crystal  symmetry  system  theory  net moment [μB per atom]
Fe6Si (iron silicide)  R-3m  P = 5 GPa  r2SCAN  2.0
MnV3Sb2P6O24  P1  -  r²SCAN+U  0.3
Co-Au-Ga compound Co4AuGa5  P4/mmm  -  MS-PBEl  0.2
CsCo2PdCl8 (cesium cobalt palladium chloride)  R-3  -  r²SCAN+U+rVV10  0.4
CaCd2S3 (calcium cadmium sulfide)  Imm2  -  r²SCAN+rVV10  0.0
Li3Co3Ti6O16 (lithium cobalt titanium oxide)  P21  -  r2SCAN  0.0
NiCo2Cu2Al  Imm2  -  PBEsol  0.5
Mn-Co-Ni compound Mn3CoNi2  R32  -  r2SCAN  1.0
Ba2MoSnAs4 (barium molybdenum tin arsenide)  P21/m  -  r2SCAN  0.0
CrIr3  Pm-3m  +0.75% shear strain between [110] and [001]  HSE06  0.4
La3BiCu2O8  P4mm  -  r²SCAN+U  0.0
NaTiSnCl6 (sodium titanium tin chloride)  C2/c  -  r²SCAN+U+rVV10  0.0